Calculated properties

compound	space group	theory	remark	result
Li2O2	Immm	r2SCAN	-	conventional cell volume (24 atoms) 196.1 Å³
HfPtS2Se2	P-3m1	PBE+D3(BJ)	-	conventional cell volume 124.3 Å³; number of formula units Z 1
HfTi2IrSi4	#6	MACE-MPA-0 (machine-learned potential)	-	conventional cell volume (8 atoms) 119.7 Å³
L10 TiGa	P4/mmm	r2SCAN	-	conventional cell volume (2 atoms) 30.86 Å³; volume per atom 15.43 Å³
C2H10N2O6P2Zn2	#14	r2SCAN+rVV10	-	conventional cell volume 474.7 Å³; number of formula units Z 2
LiTlMnCl6	#149	r2SCAN+U+rVV10	-	conventional cell volume 200.3 Å³; number of formula units Z 1
Co2ScSi2	#139	SCAN	-	conventional cell volume 132.5 Å³; number of formula units Z 2; volume per atom 13.25 Å³
Zr2CSb	#194	LAK	-	conventional cell volume (Z = 2) 148.4 Å³
In2SnO2	I4/mmm	r2SCAN+rVV10	-	conventional cell volume (Z = 2) 184.2 Å³
L21 Pd2ZrIn	-	r2SCAN	-	conventional cell volume (Z = 4) 285.3 Å³
BaZnGa3	#107	PET-OMat-S (machine-learned potential)	-	conventional cell volume 230.8 Å³; number of atoms in the cell 10
GeO2	#87	rigid-ion Morse (force field)	-	conventional cell volume 278.1 Å³; number of atoms in the cell 24
PbFCl-type CaClF	-	r2SCANh	-	conventional cell volume 102.5 Å³; number of atoms in the cell 6
LiAgTaNbTe6	#8	PET-OMat-S (machine-learned potential)	-	conventional cell volume 526.7 Å³; number of atoms in the cell 20
PtNi7	#187	HSE06	doubtful	conventional cell volume (Z = 1) 99.04 Å³
MgSnO3	#63	MACE-MPA-0+D3(BJ) (machine-learned potential)	-	conventional cell volume 218.5 Å³; number of atoms in the cell 20; volume per atom 10.92 Å³
NaMnBrF2	#11	r2SCAN+U	-	conventional cell volume 178.7 Å³; number of atoms in the cell 10; volume per atom 17.87 Å³
Co2Pd3	C2/m	PBEsol	-	conventional cell volume 131.3 Å³; number of atoms in the cell 10; volume per atom 13.13 Å³
KNiHf2F11	#12	PBE+U	-	conventional cell volume 459.0 Å³; number of atoms in the cell 30
EuSrO2	#10	PET-OMat-S (machine-learned potential)	-	conventional cell volume 204.3 Å³; number of formula units Z 3
TlLa2NbO6	#12	HSE06	-	conventional cell volume (Z = 4) 644.4 Å³; volume per atom 16.11 Å³
ZrTi2N3	#71	PET-MAD-S 1.6 (machine-learned potential)	-	conventional cell volume 125.8 Å³; number of atoms in the cell 12; volume per atom 10.48 Å³
Cd3Se4	#21	r2SCAN+rVV10	-	conventional cell volume (14 atoms) 367.9 Å³
Pd3Ni4Ge4Si	#107	PBEsol	-	conventional cell volume 324.8 Å³; number of atoms in the cell 24; volume per atom 13.53 Å³